{"compound": "RbAuS2", "space_group": "P4/mbm, no. 127", "method": "BEEF-vdW", "shear modulus (VRH average) [GPa]": 11.59, "Young's modulus E in the Hill approximation [GPa]": 29.74, "single-crystal elastic constant C11 [GPa]": 31.10, "single-crystal elastic constant C12 [GPa]": 12.76, "single-crystal elastic constant C13 [GPa]": 9.90}
{"compound": "Mg2Zr3N5", "space_group": "C2/m, no. 12", "method": "OFR2", "heat of formation [eV per atom]": -1.64}
{"compound": "Pt2NiAg", "space_group": "R-3m", "system": "(11-20) surface, 8.2 Å film", "method": "DFT (PBEsol)", "electron work function [eV]": 4.91}
{"compound": "CsMoH2Br8", "space_group": "P-1, no. 2", "method": "r²SCAN+U+rVV10", "hole effective density of states (Nv) at 300 K [cm^-3]": 1.3e+20, "separation of the two highest valence bands in the VBM spin channel [eV]": 0.01, "energy offset to the valence-band maximum of the other spin channel [eV]": 0.10}
{"compound": "LaSe (100)/LaS (100) interface", "method": "r²SCAN+rVV10", "work per unit area to separate the interface into two free surfaces [J m⁻²]": 1.58, "shortest interfacial contact distance [Å]": 2.92, "contact potential across the interface [eV]": 0.384}
{"compound": "In0.5Ga0.5Sb–In0.0625Al0.1875Ga0.75Sb heterointerface, coherently strained to (001)-oriented In0.25Al0.75Sb", "method": "HSE06 + SOC", "band offset CBM(In0.0625Al0.1875Ga0.75Sb) − CBM(In0.5Ga0.5Sb) [eV]": 0.167, "band offset VBM(In0.5Ga0.5Sb) − VBM(In0.0625Al0.1875Ga0.75Sb) [eV]": 0.0677, "calculated band gap E_g of In0.5Ga0.5Sb [eV]": 0.271, "calculated band gap E_g of In0.0625Al0.1875Ga0.75Sb [eV]": 0.506}
{"compound": "SrSn3I8", "space_group": "R-3m, no. 166", "method": "r²SCAN+rVV10", "Sn 5s PDOS per atom integrated over occupied states": 2.0, "barycentre of the filled part of the Sn 5s band referenced to the valence band edge E_v [eV]": -5.35, "Sn 5p PDOS per atom integrated over occupied states": 1.7, "I 5p PDOS per atom integrated over occupied states": 5.3, "barycentre of the filled part of the I 5p band referenced to the valence band edge E_v [eV]": -2.00}
{"compound": "MnGeO4", "space_group": "I41md, no. 109", "method": "r²SCAN+U", "calculated band gap [eV]": 1.38}
{"compound": "OsAu5", "space_group": "Cmmm, no. 65", "method": "r2SCAN meta-GGA", "electronic density of states near the Fermi level (within about 0.2 eV) [states/eV per atom]": 0.684}
{"compound": "Sc6C2ON2", "space_group": "C2/m, no. 12", "method": "r2SCAN meta-GGA", "Sc 3d PDOS per atom integrated over occupied states": 1.6, "centroid of the occupied Sc 3d PDOS (E_F = 0) [eV]": -2.64, "C 2p PDOS per atom integrated over occupied states": 3.5, "centroid of the occupied C 2p PDOS (E_F = 0) [eV]": -1.90, "O 2p PDOS per atom integrated over occupied states": 5.0, "centroid of the occupied O 2p PDOS (E_F = 0) [eV]": -5.60}
{"compound": "layered LiVO2", "space_group": "R-3m", "method": "r²SCAN+U", "shear modulus of elasticity [GPa]": 82, "Young's modulus [GPa]": 203}
{"compound": "V2IrC", "space_group": "R3m, no. 160", "method": "r2SCAN meta-GGA", "reflectance (λ = 450 nm) [%]": 65, "reflectance (λ = 550 nm) [%]": 65, "reflectance (λ = 633 nm) [%]": 67, "reflectance (λ = 650 nm) [%]": 67}
{"compound": "MgCl2 (0001)/Li2Te (111)", "method": "r²SCAN+rVV10 with HSE06 band edges", "band offset VBM(MgCl2) − VBM(Li2Te) [eV]": -4.46, "band offset CBM(MgCl2) − CBM(Li2Te) [eV]": -0.379}
{"compound": "Li3CeY2S6", "space_group": "C2/m, no. 12", "method": "r2SCAN meta-GGA", "effective electron mass at 3° to the [10−1] direction [m_e]": 0.62, "electron effective mass perpendicular to that direction [m_e]": 0.61}
{"compound": "SrAgAuZn2", "space_group": "Imm2, no. 44", "method": "r2SCAN meta-GGA", "electric field gradient (EFG) V_zz at strontium nuclei [×10²¹ V/m²]": 2.61, "η_Q(Sr)": 0.57, "size of the Sr NMR quadrupolar coupling C_Q [MHz]": 19.3, "maximum strontium nuclear quadrupole resonance (NQR) frequency [MHz]": 3.13, "electric field gradient (EFG) V_zz at silver nuclei [×10²¹ V/m²]": -2.64, "η_Q(Ag)": 0.36}
{"compound": "KCrOsO6", "space_group": "P312, no. 149", "method": "HSE06 hybrid DFT", "calculated smallest direct band-gap energy E_g,dir [eV]": 1.34, "calculated band gap with SOC [eV]": 1.14}
{"compound": "Pm-3m YbIn(100) on I41/a SrWO4(001)", "method": "r²SCAN+rVV10 with HSE06 band edges", "remark": "this method failed a lab check: a barrier's change between two metals on one substrate", "n-type SBH [eV]": 0.48, "p-type SBH [eV]": 5.47}
{"compound": "C6H15Cl3N3Sc", "space_group": "P21/m, no. 11", "method": "r²SCAN+rVV10", "electric field gradient (EFG) V_zz at scandium nuclei [×10²¹ V/m²]": 1.36, "η_Q(Sc)": 0.12, "size of the Sc NMR quadrupolar coupling C_Q [MHz]": 7.22, "maximum scandium nuclear quadrupole resonance (NQR) frequency [MHz]": 1.54}
{"compound": "Cd2CoBr6", "space_group": "P-31m", "method": "r²SCAN+U+rVV10", "electric field gradient (EFG) V_zz at bromine nuclei [×10²¹ V/m²]": -4.51, "η_Q(Br)": 0.78, "size of the Br NMR quadrupolar coupling C_Q [MHz]": 33.7, "maximum bromine nuclear quadrupole resonance (NQR) frequency [MHz]": 18.5}
{"compound": "NiAs-type IrSn", "space_group": "P63/mmc, no. 194", "method": "r2SCAN meta-GGA", "upper limit of the phonon spectrum [cm-1]": 202, "average phonon frequency [cm-1]": 128, "Debye temperature from the mean phonon frequency [K]": 245, "width of the widest forbidden frequency range between phonon bands [cm-1]": 0, "zero-point energy [meV per atom]": 23.7, "c_v at 298 K [J/g·K]": 0.155}
{"compound": "BaMg2SeS2", "space_group": "Immm, no. 71", "system": "+3% strain applied along the [001] axis", "method": "optB88-vdW", "atomic volume [Å³/atom]": 25.3}
{"compound": "BaLa2O4", "space_group": "Cmcm, no. 63", "system": "mobile holes (h⁺)", "method": "r²SCAN + SOC", "Seebeck coefficient α for a doping density of 1e+18/cm³ at 300 K [μV K⁻¹]": 721, "Seebeck coefficient α for a doping density of 1e+19/cm³ at 300 K [μV K⁻¹]": 523, "Seebeck coefficient α for a doping density of 1e+20/cm³ at 300 K [μV K⁻¹]": 327, "Seebeck coefficient α for a doping density of 1e+21/cm³ at 300 K [μV K⁻¹]": 143}
{"compound": "orthorhombic InVO4", "system": "magnesium-for-indium substitution", "method": "HSE06 hybrid DFT", "remark": "further charges may be stable", "transition level (-/+) above E_v [eV]": 0.67, "transition level (-/+) below E_c [eV]": 4.04}
{"compound": "TlTbP2Se6", "space_group": "P21, no. 4", "system": "temperature: 300 K", "method": "r²SCAN+rVV10", "phonon frequency below which 50% of the heat is carried [cm-1]": 19, "phonon frequency below which 90% of the heat is carried [cm-1]": 55}